Computed values

LiTiF5 (C2/c), tantalum substituting for titanium by r²SCAN with HSE06 band edges (remark: further charges may be stable) -> emission width at 300 K (hole capture at charge 0) 0.82 eV
kesterite Cu2BeSnSe4, tin on the copper site, 2c (0, 0.5, 0.25) by r²SCAN with HSE06 band edges (remark: further charges may be stable) -> emission width at 300 K (electron capture at charge +2) 0.32 eV
K2SrP4O12 (I-4), potassium vacancy by r²SCAN with HSE06 band edges (remark: further charges may be stable) -> emission width at 300 K (electron capture at charge 0) 0.87 eV
Rb2CuTaSe4 (Fddd), fluorine substituting for selenium by r²SCAN+rVV10 with HSE06 band edges -> emission width at 300 K (hole capture at charge 0) 0.43 eV
MgZnSe2 (Cm), magnesium vacancy, Wyckoff position 2a (0, 0, 0) by r²SCAN+rVV10 with HSE06 band edges -> emission width at 300 K (electron capture at charge -1) 0.37 eV
sulvanite Cu3NbTe4, tellurium vacancy by r²SCAN+rVV10 with HSE06 band edges -> emission width at 300 K (electron capture at charge +1) 0.29 eV
Al4GeO8 (C2/m), nitrogen substituting for oxygen, crystallographic site 4i, (x, y, z) = (0.44, 0, 0.08) by r²SCAN with HSE06 band edges (remark: further charges may be stable) -> emission width at 300 K (electron capture at charge 0) 0.80 eV
rubidium dihydrogen phosphite (P21/c), fluorine substituting for oxygen, 4e Wyckoff site, (x, y, z) = (0.45, 0.51, 0.85) by r²SCAN with HSE06 band edges (remark: further charges may be stable) -> emission width at 300 K (hole capture at charge -1) 1.03 eV
9R-barium metasilicate, oxygen vacancy, Wyck. 18h, x/a = 0.14, y/b = 0.86, z/c = 0.56 by r²SCAN with HSE06 band edges (remark: further charges may be stable) -> emission width at 300 K (hole capture at charge +1) 0.85 eV
1:2 ordered perovskite barium magnesium tantalate, barium vacancy, crystallographic site 2d, x/a = 1/3, y/b = 2/3, z/c = 0.34 by r²SCAN with HSE06 band edges (remark: further charges may be stable) -> emission width at 300 K (electron capture at charge -1) 0.69 eV
Mg3TeSe2 (Cc), N on Te's site by r²SCAN+rVV10 with HSE06 band edges (remark: further charges may be stable) -> emission width at 300 K (electron capture at charge 0) 0.40 eV
Na3SmBr6 (R-3), native sodium interstitial by r²SCAN+rVV10 with HSE06 band edges (remark: further charges may be stable) -> emission width at 300 K (hole capture at charge 0) 0.45 eV
Cd4Te2SeS (I-42m), F on Te's site by r²SCAN+rVV10 with HSE06 band edges -> emission width at 300 K (hole capture at charge -1) 0.37 eV
wolframite-type scandium tantalate, oxygen vacancy, 4g (0.28, 0.39, 0.06) by r²SCAN with HSE06 band edges (remark: further charges may be stable) -> emission width at 300 K (hole capture at charge +1) 0.70 eV
BaHfN2 (P4/nmm), barium on the hafnium site by r²SCAN with HSE06 band edges -> emission width at 300 K (hole capture at charge -2) 0.40 eV
boron suboxide (R-3m), fluorine substituting for oxygen by r²SCAN with HSE06 band edges -> emission width at 300 K (hole capture at charge 0) 0.29 eV
strontium pyrovanadate (C2/m), nickel substituting for vanadium by r²SCAN with HSE06 band edges -> emission width at 300 K (electron capture at charge 0) 0.56 eV
KNa2O(OH) (I4mm), N on O's site, site 2a at 0 0 0.36 by r²SCAN with HSE06 band edges -> emission width at 300 K (electron capture at charge 0) 0.74 eV
Sr3TeS2 (Immm), Li on Sr's site, site 2a at 0 0 0 by r²SCAN+rVV10 with HSE06 band edges (remark: further charges may be stable) -> emission width at 300 K (electron capture at charge 0) 0.36 eV
CuAl3P2Se2 (P-4m2), cobalt substituting for copper by r²SCAN with HSE06 band edges (remark: further charges may be stable) -> emission width at 300 K (hole capture at charge 0) 0.22 eV
PZT 50/50 (R3m), tin substituting for titanium by DD-RSH-CAM -> emission width at 300 K (electron capture at charge +1) 0.57 eV
La2Si2O7 (C2/m), Zr on La's site by r²SCAN with HSE06 band edges (remark: further charges may be stable) -> emission width at 300 K (hole capture at charge 0) 0.74 eV
Bi3(TeO6)(BO3) (P63), tin substituting for bismuth by r²SCAN with HSE06 band edges -> emission width at 300 K (hole capture at charge -1) 0.63 eV
Ga5P3Se3 (Pmm2), nitrogen substituting for selenium, Wyck. 2h, x/a = 0.5, y/b = 0.34, z/c = 0.73 by r²SCAN with HSE06 band edges (remark: further charges may be stable) -> emission width at 300 K (electron capture at charge 0) 0.37 eV